Computed values

r2SCAN predicts that BiZrS2 (C2/c) has a perceptual lightness L* of 66, an a* value of 8, a color parameter b* of 1 and a C*ab of 8.
r2SCAN gives Cu5Ge2 (R-3m) a perceptual lightness L* of 77, an a* value of 34, a color parameter b* of 20 and a C*ab of 39.
r2SCAN gives tetragonal BaPtZnSn₂ (P4/nmm) a perceptual lightness L* of 75, an a* value of 3, a color parameter b* of 3 and a C*ab of 4.
r2SCAN predicts that tetragonal Ti₂Pd₉Sn (P4/mmm) has a perceptual lightness L* of 85, an a* value of -1, a color parameter b* of 3 and a C*ab of 3.
r2SCAN predicts that cubic Mn₂GaSe₄ (Fd3̄m) has a perceptual lightness L* of 56, an a* value of -4, a color parameter b* of -9 and a C*ab of 10.
r2SCAN gives tetragonal PrOsPO (P4/nmm) a perceptual lightness L* of 71, an a* value of -3, a color parameter b* of 8 and a C*ab of 9.
r2SCAN predicts that orthorhombic V₄Mn₃Fe (Pmmm) has a perceptual lightness L* of 75, an a* value of 1, a color parameter b* of 0.00 and a C*ab of 1.
r2SCAN predicts that tetragonal Ca₂MgRh₄Sb₃ (P4̄m2) has a perceptual lightness L* of 79, an a* value of -4, a color parameter b* of 9 and a C*ab of 10.
r2SCAN gives cubic TiV₃N₄ (Pm3̄m) a perceptual lightness L* of 79, an a* value of 2, a color parameter b* of 10 and a C*ab of 10.
r2SCAN gives cubic La₂RuGa₆ (Fm3̄m) a perceptual lightness L* of 76, an a* value of 4, a color parameter b* of -4 and a C*ab of 5.
r2SCAN predicts that hexagonal Zr₄InSbN₂ (P6̄m2) has a perceptual lightness L* of 79, an a* value of -1, a color parameter b* of 2 and a C*ab of 2.
r2SCAN predicts that orthorhombic Y₃Mg₂Pd₃In (Amm2) has a perceptual lightness L* of 78, an a* value of -1, a color parameter b* of 6 and a C*ab of 6.
r2SCAN predicts that orthorhombic BaAg₅Ga₇ (Imm2) has a perceptual lightness L* of 86, an a* value of 0.00, a color parameter b* of 0.00 and a C*ab of 0.00.
r2SCAN predicts that tetragonal Ba₄Pd₂O (I4/mmm) has a perceptual lightness L* of 70, an a* value of -4, a color parameter b* of 3 and a C*ab of 5.
r2SCAN gives CaPt2In (P63/mmc) a perceptual lightness L* of 77, an a* value of 1, a color parameter b* of -1 and a C*ab of 2.
r2SCAN predicts that Mn2Pd8S (P4/mmm) has a perceptual lightness L* of 80, an a* value of -1, a color parameter b* of -1 and a C*ab of 1.
r2SCAN gives trigonal LaMgCu₂Ge₂ (P3̄m1) a perceptual lightness L* of 73, an a* value of 2, a color parameter b* of 0.00 and a C*ab of 2.
r2SCAN predicts that tetragonal ordered CoRh₂Ga₀.₅Al₀.₅ (P4/mmm) has a perceptual lightness L* of 80, an a* value of 0.00, a color parameter b* of -1 and a C*ab of 1.
r²SCAN+rVV10 predicts that tetragonal Cs₂AgSnCl₆ (I4/mmm) has a perceptual lightness L* of 46, an a* value of -3, a color parameter b* of 12 and a C*ab of 12.
r2SCAN gives tetragonal BaRh₂SnP (I4mm) a perceptual lightness L* of 73, an a* value of 2, a color parameter b* of 7 and a C*ab of 7.
r2SCAN gives orthorhombic Pd₆SiBi₂ (Immm) a perceptual lightness L* of 81, an a* value of 1, a color parameter b* of 5 and a C*ab of 5.
r2SCAN gives monoclinic Ba₂GaSn₃ (Cm) a perceptual lightness L* of 73, an a* value of -1, a color parameter b* of -3 and a C*ab of 3.
r2SCAN gives rhombohedral YRh₂IrGa₄ (R3̄m) a perceptual lightness L* of 75, an a* value of -1, a color parameter b* of 5 and a C*ab of 5.
r2SCAN predicts that hexagonal Sc₂NbAlB₈ (P6/mmm) has a perceptual lightness L* of 80, an a* value of -4, a color parameter b* of 9 and a C*ab of 10.
r²SCAN+rVV10 gives monoclinic AlTeSe₄ (P2/m) a perceptual lightness L* of 68, an a* value of -2, a color parameter b* of -3 and a C*ab of 3.
r2SCAN gives orthorhombic Co₄RhIr (Immm) a perceptual lightness L* of 85, an a* value of -1, a color parameter b* of 1 and a C*ab of 1.
r²SCAN+U predicts that Ba3ZnFe2O9 (P-3m1) has a perceptual lightness L* of 56, an a* value of 2, a color parameter b* of -2 and a C*ab of 3.
r2SCAN predicts that Sr2PdAu3Ge4 (P-4m2) has a perceptual lightness L* of 78, an a* value of 3, a color parameter b* of 14 and a C*ab of 14.
r2SCAN gives cubic Ti₆PdGe (Pm3̄) a perceptual lightness L* of 82, an a* value of 2, a color parameter b* of 10 and a C*ab of 10.
r2SCAN gives tetragonal V₅MoSb₂ (P4̄m2) a perceptual lightness L* of 83, an a* value of 1, a color parameter b* of 1 and a C*ab of 1.
r2SCAN predicts that hexagonal ordered GdBeGe₀.₅Si₀.₅ (P6̄m2) has a perceptual lightness L* of 74, an a* value of -1, a color parameter b* of 5 and a C*ab of 5.
r2SCAN gives cubic Ag₂Se (Fm3̄m) a perceptual lightness L* of 59, an a* value of 3, a color parameter b* of 6 and a C*ab of 6.